DFT results

When Pt₄Pd₆LiNi (I4/mmm) is calculated with BEEF-vdW, the total magnetic moment per atom is 0.27 μB/atom.

We ran r2SCAN+D3(BJ) on UNI (P4/nmm) and found that its total magnetic moment per atom is 0.67 μB/atom.

When Rb₂ReBr₂Cl₄ (I4/mmm) is calculated with r2SCAN+rVV10, the total magnetic moment per atom is 0.00 μB/atom.

We ran DFT-r2SCAN on LaCoIrSn₂ (P4/nmm) and found that its total magnetic moment per atom is 0.00 μB/atom.

We ran DFT-HSE06 on Rb₂MgH₄ (I4/mmm) and found that its total magnetic moment per atom is 0.00 μB/atom.

When MnGeS₄ (C2/m) is calculated with optB86b-vdW, the total magnetic moment per atom is 0.48 μB/atom.

When Na7Sr8Mn8FeH48 (P1) is calculated with DFT-r2SCAN (remark: the magnetic order is undecided), the total magnetic moment per atom is 0.21 μB/atom.

We ran DFT (LDA) on CoC₄N₂H₄Br₂ (Cmmm) and found that its total magnetic moment per atom is 0.07 μB/atom.

We ran r2SCAN+U+rVV10 on KCuRhBr₆ (C2) and found that its total magnetic moment per atom is 0.11 μB/atom.

When HfTa3Ni3Al5 (Cm) is calculated with DFT-r2SCAN (remark: the magnetic order is undecided), the total magnetic moment per atom is 0.00 μB/atom.

When manganese(III) fluoride (C2/c) (AFM ↑↓↑↓) is calculated with vdW-DF-cx+U (remark: doubtful: it relaxed to a cell whose proportions differ from the given one's by over 8%), the total magnetic moment per atom is 0.00 μB/atom.

We ran DFT-HSE06 on Mn₂SbN (P6̄m2) (remark: not the ground state) and found that its total magnetic moment per atom is 2.36 μB/atom.

When K₂InMoF₆ (Pmmn) is calculated with r2SCAN+U+rVV10, the total magnetic moment per atom is 0.30 μB/atom.

We ran DFT-r2SCAN on Ta₄Si₃ (P3̄1m) and found that its total magnetic moment per atom is 0.00 μB/atom.

When Zn4CoIr7 (C2) is calculated with DFT-HSE06, the total magnetic moment per atom is 0.17 μB/atom.

When CrCoRh (Cmcm) is calculated with DFT-r2SCAN, the total magnetic moment per atom is 0.00 μB/atom.

We ran r2SCAN+rVV10 on PdInSb (F-43m) and found that its total magnetic moment per atom is 0.00 μB/atom.

We ran DFT-r2SCAN on Cr₂As (P4/nmm) and found that its total magnetic moment per atom is 0.00 μB/atom.

When Zr₃CoGe₃ (C2/m) is calculated with DFT-r2SCAN, the total magnetic moment per atom is 0.00 μB/atom.

When RePd₅Si (P4/mmm) is calculated with DFT-PBEsol, the total magnetic moment per atom is 0.27 μB/atom.

We ran r2SCAN+U on Ba2ScSbO6 (Fm-3m) and found that its total magnetic moment per atom is 0.00 μB/atom.

When Fr₂PaPo₃ (C2/m) is calculated with r2SCAN+rVV10, the total magnetic moment per atom is 0.00 μB/atom.

We ran DFT-r2SCAN on Ho₂CuS (Cmcm) (remark: 4f moments left out) and found that its total magnetic moment per atom is 0.00 μB/atom.

We ran DFT-r2SCAN on TiCuAl (Imma) and found that its total magnetic moment per atom is 0.44 μB/atom.

We ran DFT-r2SCAN on TaVRu (P4/nmm) and found that its total magnetic moment per atom is 0.12 μB/atom.

When CuPd2F6 (P42/mnm) is calculated with DFT-r2SCAN, the total magnetic moment per atom is 0.00 μB/atom.

When MgCrSn₄ (I4/mcm) is calculated with DFT-r2SCAN, the total magnetic moment per atom is 0.00 μB/atom.

When Hf4C3N (Pm-3m) is calculated with DFT-r2SCAN, the total magnetic moment per atom is 0.00 μB/atom.

We ran DFT-r2SCAN on Y3Au2Si3 (Cmcm) and found that its total magnetic moment per atom is 0.14 μB/atom.

When unstrained Mn3Ge (D0_22, I4/mmm) is measured, the saturation moment per atom is 0.23 μB (298 K, composition Mn3.4Ge). When L12 Mn3Ge (Pm-3m) (+2% biaxial strain in the (001) plane) is calculated with mBEEF (remark: doubtful: the cell isn't fully relaxed), the total magnetic moment per atom is 1.78 μB/atom.

When Fe₂₁Ga₇O₄₀ (C2) is calculated with r2SCAN+U, the total magnetic moment per atom is 0.75 μB/atom.

When LiUN₂ (I4₁/amd) is calculated with DFT-PBEsol, the total magnetic moment per atom is 0.25 μB/atom.